{"formula": "CuAlI2Br2", "sg": "C2", "xc": "r²SCAN + spin-orbit coupling", "spin-orbit split-off energy [eV]": 0.15, "valence-band spin splitting Δ_v [meV]": 4, "valence-band linear Rashba/Dresselhaus spin-splitting coefficient [eV Å]": 0.12, "conduction-band spin splitting [meV]": 0.00, "coefficient α of the linear-in-k spin splitting in the conduction band [eV Å]": 0.09}
{"formula": "CdSe", "sg": "Pm-3n", "xc": "r²SCAN + spin-orbit coupling", "spin-orbit split-off energy [eV]": 0.22, "valence-band spin splitting Δ_v [meV]": 0.00, "valence-band linear Rashba/Dresselhaus spin-splitting coefficient [eV Å]": 0.00, "conduction-band spin splitting [meV]": 0.00, "coefficient α of the linear-in-k spin splitting in the conduction band [eV Å]": 0.00}
{"formula": "9R-ZnS", "xc": "r²SCAN + spin-orbit coupling", "spin-orbit split-off energy [eV]": 0.055, "valence-band spin splitting Δ_v [meV]": 0.00, "conduction-band spin splitting [meV]": 0.00}
{"formula": "HfAg₃LiS₄", "sg": "P4̄3m, no. 215", "xc": "r²SCAN + spin-orbit coupling", "spin-orbit split-off energy [eV]": 0.067, "valence-band spin splitting Δ_v [meV]": 0.00, "conduction-band spin splitting [meV]": 0.00}